Q: What does r2SCAN0 give for NaScBi2O6 in R3?
A: The calculated E_LUMO − E_HOMO is 3.019 eV.

Task: estimate the DFT (r2SCAN) result for Tm4Ni13C4 in Cmmm.
Answer: density of states at the Fermi energy 0.47 per eV per atom